First-principles data

We ran r2SCAN on PuHO (P4/nmm, no. 129) and found that its average electron effective mass is 2.50 m₀.